Calculated properties

When Ag2As2Ba (space group I4/mmm) is calculated with r2SCAN, the real part ε_1 of the complex permittivity for 633 nm light is 5.7 and the imaginary permittivity ε″ at 633 nm is 12. We ran r2SCAN on alpha-O4SZn and found that its bulk modulus is 77 GPa. We ran r2SCAN on AuCu2Si (space group Pmm2) and found that its density of electronic states at ε_F is 0.28 per eV per atom. We ran r2SCAN+rVV10 on C15H13N5O (space group P-1) and found that its electron effective mass m_e* along the a direction is 4.3 m₀. We ran LDA on As2SSn2Te4 (space group P-3m1) (fixed Sn2Sb2STe4 cell) and found that its lowest Γ-point phonon frequency excluding acoustic modes (imaginary reported as negative) is -60.28 cm-1. When Mn3O16Ti5 (space group Cm) is calculated with r2SCAN+U shifted to the HSE06 gap, the long-wavelength refractive index is 2.36, the optical permittivity ε_opt is 5.58, the index of refraction at 589 nm is 2.48, the Δn (long-wavelength limit) is 0.141, the birefringence Δn at 589 nm is 0.158 and the Abbe number V_d is 16. When AgSn3Zr5 (space group P6_3/mcm) is calculated with r2SCAN, the heat of formation is -0.55 eV atom⁻¹. When Mg2O13Sn9 (space group C2/m) is calculated with r2SCAN, the shortest Sn–O distance is 1.98 Å and the shortest Mg–O distance is 2.03 Å. We ran PET-OMAD-S (machine-learned potential) on Al7P4As3 (space group R3m) and found that its B_0 is 77 GPa. We ran r2SCAN+U on CoMnO4 (space group P-1) and found that its spacing between the uppermost valence band and the next one of like spin is 0.17 eV. We ran r2SCAN+rVV10 on AuO4V (space group Cc) and found that its heat of formation is -1.40 eV atom⁻¹. When NbTa4Ti (space group P-3m1) is calculated with r2SCAN, the V_zz at the Ti nucleus is 0.79 ×10²¹ V/m², the asymmetry parameter of the electric field gradient at Ti is 0.00, the magnitude of C_Q(Ti) is 4.71 MHz, the highest pure quadrupole resonance frequency of titanium is 1.01 MHz, the V_zz at the Nb nucleus is 0.48 ×10²¹ V/m² and the asymmetry parameter of the electric field gradient at Nb is 0.00. When PrGaO3 (space group Pnma) is calculated with the Bethe-Salpeter equation (on r2SCAN's bands), the lowest singlet exciton binding energy from the Bethe–Salpeter equation is 0.248 eV, the energy of the lowest singlet exciton relative to the lowest triplet is 26.0 meV, the lowest bright exciton oscillator strength for optimally polarised light is 2.0 per nm³, the total oscillator strength of the first bright excitonic transition is 0.652 per nm³, the splitting between the lowest singlet and the first non-dark singlet is 41 meV and the energy of the first bright exciton relative to the lowest singlet exciton is 41 meV. We ran r2SCAN on Ag2GeMgSe4 (space group I-42m) and found that its lowest Γ-point phonon frequency excluding acoustic modes (imaginary reported as negative) is 35.93 cm-1. We ran r2SCAN on Ca2F3PSn (space group P-3m1) and found that its mean atomic volume is 18.1 Å³ per atom. We ran r2SCAN+U shifted to the HSE06 gap on O4PV (space group Pnma) and found that its long-wavelength refractive index is 1.82, its optical permittivity ε_opt is 3.33, its index of refraction at 589 nm is 1.86, its Δn (long-wavelength limit) is 0.045, its birefringence Δn at 589 nm is 0.051 and its Abbe number V_d is 35. We ran HSE06 on BBe2CuSe4 (space group I-42m) and found that its mean atomic volume is 17.0 Å³ per atom. When Ni4TiGe3 (space group Im-3m) is calculated with HSE06, the lowest Γ-point phonon frequency excluding acoustic modes (imaginary reported as negative) is 41.73 cm-1. We ran HSE06 on Ga5N6Sc (space group Pmm2) (fixed Ga5AlN6 cell) and found that its calculated E_g^dir is 3.594 eV. We ran LDA on Cd3CsLiO4 (space group Cm) (remark: doubtful: it includes the strain energy of another functional's geometry) and found that its heat of formation is -1.44 eV atom⁻¹. We ran HISS on CuSn4 (space group Ccce) (uniaxially strained by +2% along [010]) (remark: doubtful) and found that its energy difference ΔE with respect to the unstrained lattice is 3.206 meV atom⁻¹. When AsBa2O6Ta (space group Fm-3m) is calculated with MACE-MPA-0 (machine-learned potential), the G_H is 60.70 GPa, the E_Hill is 159.2 GPa, the Poisson's ratio (Voigt–Reuss–Hill average) is 0.311, the longitudinal sound speed in the polycrystalline material is 5.594 km s⁻¹, the v_t (polycrystal) is 2.929 km s⁻¹ and the Debye characteristic temperature from elastic data is 398.1 K. When PrBi (space group Fm-3m) is calculated with r2SCAN+rVV10, the Pr 5d contribution to N(E_F) in states per eV per Pr atom is 0.13, the Bi 6s contribution to N(E_F) in states per eV per Bi atom is 0.00 and the Bi 6p contribution to N(E_F) in states per eV per Bi atom is 0.097. We ran r2SCAN on MoCr4Ga (space group F-43m) and found that its real part ε_1 of the complex permittivity for 633 nm light is 2.6 and its imaginary permittivity ε″ at 633 nm is 32.